Simulation summary

BaCl2·H2O (space group Pnma), N on O's site, in the growth that favours it most / r²SCAN with HSE06 band edges / E_form (E_F at midgap) 3.22 eV
non-crystalline O-Hf-Si (16.7 at.% Hf and 16.7 at.% Si, balance O), Bᵢ, mean of the individual site values / HSE06 hybrid DFT (remark: this method failed its lab check; a learned potential made the glass) / effective U for charge state +2 -1.68 eV
La₆P₂TeSe₃ (space group C2/m) / r²SCAN+rVV10 / 5d orbital population per La atom (occupied states) 2.1 / 4f orbital population per La atom (occupied states) 0.2 / centroid of the occupied La 4f PDOS (E_F = 0) -2.42 eV / 3p orbital population per P atom (occupied states) 3.8 / centroid of the occupied P 3p PDOS (E_F = 0) -2.74 eV / 5s orbital population per Te atom (occupied states) 1.5
6H-ZnSe (space group P6₃mc) / HSE06 hybrid DFT / computed direct band gap 2.43 eV / computed E_g (with SOC) 2.29 eV / computed minimum vertical band gap in the presence of SOC 2.29 eV; vs experiment: ZnSe (F-43m): band gap 2.58 eV (298 K, direct), band gap 2.7 eV (p-type)
Sc₄GeS₃ (space group I4/mmm) / r2SCAN meta-GGA / density ρ 3.90 g/cc / energy relative to the most stable decomposition products -6 meV per atom / cohesive energy 5.46 eV/atom / electronic density of states at the Fermi level N(E_F) 0.37 per eV per atom
manganese aluminum silicide (Mn₆AlSi) (space group P4/mmm), (112) surface / r2SCAN meta-GGA / γ_surf 1.76 J m-2
AlAgSiS₄ (space group I-4), absolute temperature 600 K / r2SCAN meta-GGA / cubic force at classical thermal amplitudes (% of harmonic) 25 / 100 × τ_4ph⁻¹/τ_total⁻¹ for heat-carrying modes 27 / Wigner coherence term as a percentage of total κ_L 17
sodium lutetium oxide (NaLuO₂) (space group R-3m) / r2SCAN meta-GGA / net spin moment 0.00 μB per atom
GaNi₂YSr₂O₇ (space group Ima2) / r²SCAN+U / principal component of the electric field gradient at the nickel site 12.6 ×10²¹ V/m² / asymmetry parameter of the electric field gradient at Ni 0.06 / magnitude of e²qQ/h at the Ni site 49.2 MHz / highest-frequency Ni NQR line 24.6 MHz / principal component of the electric field gradient at the gallium site -8.19 ×10²¹ V/m² / asymmetry parameter of the electric field gradient at Ga 0.30
lanthanum gallium antimonide (La₄GaSb) (space group C2/c) / r2SCAN meta-GGA / ΔH_f -0.71 eV/atom
U₃O₁₀H₂ (space group P-1) / r2SCAN meta-GGA / single-axis rms displacement u_rms (U, 298 K) 0.082 angstrom / single-axis rms displacement u_rms (O, 298 K) 0.118 angstrom / single-axis rms displacement u_rms (H, 298 K) 0.200 angstrom
non-crystalline Ge₀.₃₉Sb₀.₂₃Te₀.₂₈Se₀.₁ / r²SCAN with HSE06's shift (remark: a learned potential made the glass; this method failed a lab check: Tauc gap, between like materials) / computed optical band gap (Tauc) 0.459 eV